## InMgCsAs2(010) surface (C2/m, monoclinic), 8.8 Å slab
GGA-PBEsol results
surface energy γ: 0.47 J m⁻²

## Zr2CN(31-1) surface (C2/m, monoclinic)
r²SCAN results
surface energy γ: 1.63 J m⁻²

## Bi2TiO5 (Cmc21), (310) surface
r²SCAN+rVV10 results
surface energy γ: 0.81 J m⁻²

## Ti4Re3Pd (P4/mmm), (001) surface
r²SCAN results
surface energy γ: 2.63 J m⁻²

## SnGaAu3(010) surface (P21/m, monoclinic), 4.2 Å slab
WC results
remark: doubtful: it includes the strain energy of another functional's geometry
surface energy γ: 0.86 J m⁻²

## Al2Ga3ZnAs6(10-11) surface (P31m, trigonal)
r²SCAN results
surface energy γ: 0.86 J m⁻²

## Sn2Pd4Co2Sc5Sb3(101) surface (I-4m2, tetragonal)
r²SCAN results
surface energy γ: 1.44 J m⁻²

## Ni3Lu2B6(221) surface (Cmmm, orthorhombic), terminated by 2 B over B
r²SCAN results
surface energy γ: 2.06 J m⁻²

## WNb2Li3O6(001) surface (P-1, triclinic)
r²SCAN results
surface energy γ: 3.52 J m⁻²

## Ga2InAg3Se6(110) surface (I-4, tetragonal)
r²SCAN+rVV10 results
surface energy γ: 0.47 J m⁻²

## Mg2MnP2O8(011) surface (P21/c, monoclinic), terminated by O over Mg, O, P and O
r²SCAN+U results
surface energy γ: 0.74 J m⁻²

## Cd6ZnSb2Te4 (P21/c), (103) surface
r²SCAN+rVV10 results
remark: perhaps lowered by a distortion
surface energy γ: 0.57 J m⁻²